First-principles data

Ag1 Pt1 Ta3 W3 in Pmmm, no. 47 | LDA | unit cell volume: 128.4 Å³ | number of formula units Z: 1 | volume per atom: 16.04 Å³
ScTe2O5Cl in P-1 | r²SCAN+rVV10 | unit cell volume: 314.1 Å³ | number of formula units Z: 2
Cu2 V3 in I4/mmm, no. 139 | HISS | unit cell volume (10 atoms): 124.1 Å³
Hf2 O1 in P-3m1, no. 164 | N12 | unit cell volume: 44.62 Å³ | number of atoms in the cell: 3
Ga1 Hf2 N1 in P6_3/mmc, no. 194 | PBEsol | unit cell volume: 121.0 Å³ | number of formula units Z: 2
In1 Pd1 Zr6 in Pm-3, no. 200 | PBEsol | unit cell volume (Z = 1): 164.9 Å³ | volume per atom: 20.62 Å³
N3 Nb2 Ta1 in Immm, no. 71 | PBE | unit cell volume (Z = 2): 129.6 Å³
MoSi2-type Hf2Cu | PET-OMat-S (machine-learned potential) | unit cell volume: 112.2 Å³ | number of formula units Z: 2
Ca6 In3 Ni2 Pd1 in Cmmm, no. 65 | PET-OMat-S (machine-learned potential) (remark: doubtful: it relaxed to a cell whose proportions differ from the given one's by over 8%) | unit cell volume: 592.1 Å³ | number of formula units Z: 2
Ga4 Se3 Te3 in P1, no. 1 | CHGNet 0.3.0+D3(BJ) (machine-learned potential) | unit cell volume (10 atoms): 263.2 Å³
Al1 Fe1 S7 Sm3 in P6_3, no. 173 | r2SCAN | unit cell volume: 512.2 Å³ | number of atoms in the cell: 24
In3 Pt4 Sc1 in I4/mmm, no. 139 | r2SCAN | unit cell volume (16 atoms): 281.9 Å³ | volume per atom: 17.62 Å³
Al2 Hg1 Nb2 Si2 Zn2 in Cmcm, no. 63 | r2SCAN | unit cell volume (Z = 8): 1166 Å³
O7 Pa2 Po1 in R-3m, no. 166 | r2SCAN | unit cell volume (hexagonal axes): 405.9 Å³ | number of formula units Z: 3
Li2Cu2GeO5 in C2 | r2SCAN | unit cell volume: 212.2 Å³ | number of atoms in the cell: 20 | volume per atom: 10.61 Å³
Bi1 Ca1 O6 P1 in P312, no. 149 | r2SCAN | unit cell volume: 111.6 Å³ | number of formula units Z: 1
Pt1 S4 Zr1 in C2/m, no. 12 | r²SCAN+D3(BJ) | unit cell volume: 1016 Å³ | number of atoms in the cell: 48
La2PbTiO6 in R3 | PBEsol | unit cell volume (hexagonal axes): 454.4 Å³ | number of atoms in the cell: 30 | volume per atom: 15.15 Å³
D022 titanium trialuminide | PBEsol | unit cell volume (8 atoms): 124.5 Å³
Eu1 O6 Ra2 Sb1 in Fm-3m, no. 225 | r2SCAN | unit cell volume (Z = 4): 635.6 Å³ | volume per atom: 15.89 Å³
Cu1 Ni1 P1 in F-43m, no. 216 | PBEsol | unit cell volume: 148.1 Å³ | number of formula units Z: 4
Pd7 Sb2 Sn1 in I4/mmm, no. 139 | r2SCAN | unit cell volume: 358.6 Å³ | number of formula units Z: 2
Al1 Ga4 La5 in P4/mmm, no. 123 | r2SCAN | unit cell volume: 269.9 Å³ | number of formula units Z: 1 | volume per atom: 26.99 Å³
Al4 Mg1 Rh5 in P4/mmm, no. 123 | r2SCAN | unit cell volume: 134.7 Å³ | number of atoms in the cell: 10
cubic Sr2Si in Fm-3m | PET-OMAD-S (machine-learned potential) | unit cell volume: 426.2 Å³ | number of formula units Z: 4
BaCaAu2 in Pmmn | r2SCAN | unit cell volume: 236.8 Å³ | number of formula units Z: 2
ZrSnSe4 in P2/m | r2SCAN | unit cell volume (6 atoms): 165.7 Å³
Al1 La1 O6 Pb1 Ti1 in R3, no. 146 | r2SCAN | unit cell volume (hexagonal axes): 345.9 Å³ | number of atoms in the cell: 30
KLaHf2O6 in Amm2 | PET-OMat-S (machine-learned potential) | unit cell volume (Z = 2): 281.5 Å³ | volume per atom: 14.07 Å³
Lu2Os2O7 in Fd-3m | r2SCAN | unit cell volume: 1038 Å³ | number of formula units Z: 8 | volume per atom: 11.80 Å³
Co2 Ni1 Si2 in R3m, no. 160 | r2SCAN | unit cell volume (hexagonal axes): 158.2 Å³ | number of atoms in the cell: 15
Nb2 Si2 V1 in P4/mbm, no. 127 | PET-OMat-S (machine-learned potential) | unit cell volume (10 atoms): 152.0 Å³